First-principles data

Crystal  Symmetry  Theory  Result
BaO  P6₃/m  LDA  cell volume V (12 atoms) 366.4 Å³
Mn3Sn  P63/mmc  PET-OMat-S (machine-learned potential)  volume of the unit cell 104.8 Å³; number of formula units Z 2
V₃S₂  I4/mmm  r²SCAN+rVV10  unit cell volume 146.1 Å³; number of formula units Z 2
Ti2O3  Ia-3  PBEsol  unit-cell volume (Z = 16) 836.1 Å³; volume per atom 10.45 Å³
Na₃SbS₄  Cmc2₁  PBE  cell volume V 770.9 Å³; number of formula units Z 4; volume per atom 24.09 Å³
Al₂GaB₃N₃P₃  P6̄2m  r²SCAN+rVV10  unit cell volume 179.6 Å³; number of atoms in the cell 12
LuNiAl2  Cmcm  PBE  unit cell volume 273.1 Å³; number of atoms in the cell 16
Y₃FeCrN₅  Imm2  r²SCAN  unit-cell volume (20 atoms) 248.4 Å³; volume per atom 12.42 Å³
Mg2FeSb2  I-42d  r²SCAN  volume of the conventional unit cell 549.0 Å³; number of atoms in the cell 20
Hg₄TeO₇  F4̄3m  SevenNet-l3i5 (machine-learned potential)  volume of the conventional unit cell 881.6 Å³; number of formula units Z 4
Hf₂Si  P6̄2m  HSE06  unit-cell volume (9 atoms) 170.8 Å³
Hf₃TiC₄  P4/mmm  PET-MAD-S 1.6 (machine-learned potential)  unit cell volume 95.92 Å³; number of formula units Z 1
Li₂MnSnO₄  I4̄m2  r²SCAN+U  cell volume V (Z = 2) 166.9 Å³
AlCl₃  P2₁/c  r²SCAN+D4  cell volume V 438.9 Å³; number of atoms in the cell 16; volume per atom 27.43 Å³
MgCd₂Se₃  Cc  r²SCAN+rVV10  cell volume 661.2 Å³; number of formula units Z 4
CaAgZn₂  R3m  HSE06  volume of the unit cell (hexagonal axes) 267.1 Å³; number of formula units Z 3
RuOI₂  Immm  r²SCAN+rVV10  unit cell volume 195.5 Å³; number of atoms in the cell 8
BaAuNiAs₂  I4̄m2  r²SCAN+rVV10  volume of the unit cell 215.2 Å³; number of atoms in the cell 10; volume per atom 21.52 Å³
Ru₂Ir₃Ag₃  Pmm2  PBEsol  unit cell volume (Z = 1) 117.6 Å³
Ti₄CN₃  R3̄m  r²SCAN  cell volume (hexagonal axes, 24 atoms) 231.3 Å³; volume per atom 9.639 Å³
MgTcRuB₂  Pmc2₁  PBEsol  conventional cell volume 105.0 Å³; number of formula units Z 2; volume per atom 10.50 Å³
Cu₃NiO₆  P2₁/c  r²SCAN+U  cell volume 188.8 Å³; number of atoms in the cell 20; volume per atom 9.440 Å³
Rb₂WO₄  C2/m  PBEsol  cell volume 561.5 Å³; number of atoms in the cell 28; volume per atom 20.05 Å³
Sc₅Rh  C2/m  PET-MAD-S 1.6 (machine-learned potential)  unit cell volume 264.6 Å³; number of atoms in the cell 12
Ti₃Mo₅  P4̄m2  PET-OMAD-S (machine-learned potential)  unit cell volume (Z = 1) 122.3 Å³; volume per atom 15.29 Å³
Sc₅Zr₅N₄  P3̄m1  PBEsol  unit cell volume 225.5 Å³; number of formula units Z 1
SbSeS  R3m  PBEsol  unit-cell volume (hexagonal axes, Z = 3) 215.4 Å³; volume per atom 23.93 Å³
C₁₀H₆N₂O₄Se₂  P2₁/c  r²SCAN+rVV10  volume of the conventional unit cell (Z = 2) 554.4 Å³
Hf₃TiAl₂C₂  P6̄m2  PBEsol  unit cell volume 250.2 Å³; number of atoms in the cell 16; volume per atom 15.64 Å³
SrGaBrCl₂  P2₁/m  r²SCAN+rVV10  unit cell volume 325.2 Å³; number of atoms in the cell 10; volume per atom 32.52 Å³
LiGa6Si  Imm2  r²SCAN+rVV10  volume of the conventional unit cell 1338 Å³; number of atoms in the cell 64
Y₂InN₃  I4/mmm  PBE  cell volume (12 atoms) 170.2 Å³